[DFT-r2SCAN] BaHgSn (P6_3/mmc, no. 194): density = 7.39 g/cm³, states at Fermi level = 0.09 per eV per atom
[DFT-r2SCAN] CeNiGa2 (Cmcm): formation energy = -0.64 eV per atom
[DFT-r2SCAN] PbS (P2_1/m, no. 11): density = 4.29 g/cm³, cohesive energy = 3.46 eV/atom; vs measured: PbS (Fm-3m): cohesive energy 574.2 kJ/mol, or 2.976 eV per atom (298 K); PbS (galena, Fm-3m): density 7.6 g/cm³
[r²SCAN+rVV10] Li2LaInTe4 (I-42m, no. 121): density = 5.44 g/cm³, cohesive energy = 3.63 eV/atom
[optB86b-vdW] IrSBr (Pmmn, no. 59): magnetic moment = 0.00 μB per atom
[DFT-r2SCAN] Zr3Al (Pm-3m, no. 221): phonon-limited resistivity at 300 K along the best direction in r2SCAN = 36.51 μΩ cm, ratio of the highest to the lowest resistivity by direction in r2SCAN = 1, phonon-limited resistivity at 77 K by Ziman's formula in r2SCAN = 5.72 μΩ cm, rise of the phonon-limited resistivity with temperature at 300 K in r2SCAN = 0.36 % per K, Drude lifetime of the electrons at 300 K in r2SCAN = 9.5 fs, plasma energy in r2SCAN = 3.75 eV
[SevenNet-l3i5 (machine-learned potential)] Hf3CN2 (C2/m, no. 12), neutral Hf monovacancy (site 2 of 2), 30-atom host supercell, chemical potentials taken from the elemental phases: formation energy = 3.46 eV
[DFT-r2SCAN] LiNiSi (P6_3/mmc, no. 194): density = 4.52 g/cm³, cohesive energy = 4.02 eV/atom, states at Fermi level = 0.33 per eV per atom
[DFT-PBEsol] Mg4TeSe3(11-20) (R3m, no. 160), 4.3 Å thick (remark: doubtful: it includes the strain energy of another functional's geometry): surface energy = 0.43 J/m²
[DFT-r2SCAN] Co2P (Fm-3m), on the lattice of Ir2P: calculated band gap = 0.00 eV
[r²SCAN linear response] CuFeS2 (Pna2_1, no. 33): magnon bandwidth by linear response = 170 meV, Curie-Weiss temperature by linear response = -1184 K, magnon speed by linear response = 62.2 km/s
[r²SCAN+rVV10] CsInPo2 (C2/c): formation energy = -0.71 eV per atom